[GGA-PBEsol] Pd8PtZn2 (#12): conventional cell volume (Z = 2) = 315.3 Å³
[r²SCAN] Pa2CBi (R-3m): conventional cell volume (hexagonal axes, Z = 3) = 260.2 Å³
[MACE-MPA-0+D3(BJ) (machine-learned potential)] V4I5Br3 (Cm) (remark: not the ground state): conventional cell volume = 742.6 Å³, number of atoms in the cell = 24, volume per atom = 30.94 Å³
[PET-OMat-S (machine-learned potential)] LaMg4Sr3 (#123): conventional cell volume = 280.1 Å³, number of formula units Z = 1, volume per atom = 35.02 Å³
[r²SCAN] CMn2 (#58): conventional cell volume = 63.36 Å³, number of formula units Z = 2
[GGA-PBEsol] CoGe3NiPd2Zr2 (#38): conventional cell volume (Z = 2) = 273.8 Å³
[r²SCAN] WIr4Ag3 (I4/mmm): conventional cell volume (Z = 2) = 246.5 Å³, volume per atom = 15.40 Å³
[r²SCAN] LaMoO6SrTi (#82): conventional cell volume (Z = 2) = 249.6 Å³